Calculated properties

r2SCAN run on DyCo2Ge2 [I4/mmm] finished: DOS at the Fermi level = 0.49 per eV per atom
r2SCAN run on NiRhS₄ [P2₁/c, No. 14] finished: nearest-neighbour spacing d(S–S) = 2.09 Å, Ni–S nearest-neighbor distance = 2.39 Å, Rh–S nearest-neighbor distance = 2.39 Å
r2SCAN run on Y₃Pt₃In₂Sn [Amm2, No. 38] finished: abs. cross section per particle volume (small sphere in water, 400–700 nm) = 14 μm²/μm³, abs. cross section per particle volume (small sphere in water, 700–1350 nm) = 6.0 μm²/μm³
r2SCAN with spin–orbit coupling run on Y₂Ru₃Ge₅ [Ibam, No. 72] (remark: The undoped crystal's own electrons and holes change the coefficient by 10 μV/K or more up to 10²⁰ per cm³ at 300 K, up to 10²¹ at 600 K and up to 10²¹ at 900 K, and the second set's often at heavier doping and lower temperature too. Those values hang on the overlap, and on giving electrons and holes the same relaxation time. HSE06 gives these bands no gap) finished: intrinsic σ/τ along the a axis at 300 K = 33 ×10¹⁸ per Ω m s, intrinsic σ/τ along the a axis at 600 K = 44 ×10¹⁸ per Ω m s, intrinsic σ/τ along the a axis at 900 K = 50 ×10¹⁸ per Ω m s, intrinsic σ/τ along b at 300 K = 12 ×10¹⁸ per Ω m s, intrinsic σ/τ along b at 600 K = 15 ×10¹⁸ per Ω m s, intrinsic σ/τ along b at 900 K = 18 ×10¹⁸ per Ω m s
r2SCAN run on BaLa₂Si₆ [P6/mmm, No. 191] finished: principal component of the electric field gradient at the barium site = 2.93 ×10²¹ V/m², (V_xx − V_yy)/V_zz at the Ba site = 0.00, absolute value of eQV_zz/h at the barium nucleus = 16.7 MHz, maximum barium nuclear quadrupole resonance (NQR) frequency = 8.35 MHz, principal component of the electric field gradient at the lanthanum site = -1.65 ×10²¹ V/m², (V_xx − V_yy)/V_zz at the La site = 0.00
r2SCAN+rVV10 run on UOICl [R3m, No. 160] finished: net magnetization = 0.50 μ_B/atom
r2SCAN run on Tb2Fe2Si2C [C2/m] finished: ρλ along the worst axis = 73.1 ×10⁻¹⁶ Ω m²
r2SCAN+rVV10 with HSE06 band edges run on V₂AlC(0001)/LaTaO₄(001) Schottky contact (remark: this method failed a lab check: a barrier's change between two metals on one substrate) finished: E_c − E_F at the interface = 1.29 eV, E_F − E_v at the interface = 3.71 eV